Within DFT-r2SCAN, Lu 4d core electrons in Ba3Lu4O9 (R3) (reference: lutetium, in space group 194) is found to have a core-level binding energy shift of -1.71 eV, an initial-state core-level shift of -3.60 eV and a final-state contribution to the CLS of 1.89 eV.
La 3d core electrons in La3TiSb5 (P63/mcm) (reference: fcc lanthanum, in space group 225) was studied in DFT-r2SCAN, where its core-level binding energy shift equals 0.15 eV, its initial-state core-level shift equals -0.09 eV and its final-state contribution to the CLS equals 0.24 eV.